DFT results

crystal & symmetry & functional & remark & net magnetic moment [μB per formula unit] \\
\hline
K2Mn3PdO6 & R-3m & r²SCAN & another spin order may be lower & 10.86 \\
CsHO10P3V & #15 & r2SCAN+U & - & 0.00 \\
tetragonal Pa$_2$As$_3$Se & P4/nmm, tetragonal & r²SCAN & - & 0.00 \\
CuPtMn2 & F-43m & AM05 & not the ground state & 7.12 \\
AgCo2O4 & P2/m & r2SCAN+U & the magnetic order is undecided & 0.00 \\
monoclinic Hf$_3$CrN$_5$ & Cm, monoclinic & r²SCAN & - & 0.00 \\
BaNiP2 & Pmma & r²SCAN & - & 0.00 \\
monoclinic GaBiO$_3$ & Cm, monoclinic & r2SCAN+U & - & 0.00 \\
tetragonal Cu$_4$LaP$_2$ & P4$_2$/mnm, tetragonal & LDA & - & 0.00 \\
orthorhombic Fe$_2$Ti$_2$Zr$_2$As$_3$ & Imm2, orthorhombic & r²SCAN & another spin order may be lower & 4.30 \\
trigonal Cu$_3$KSe$_2$ & P-3m1, trigonal & r²SCAN & - & 0.00 \\
orthorhombic Sn$_3$Tl$_3$Gd$_2$ & Pmmm, orthorhombic & r²SCAN & - & 0.00 \\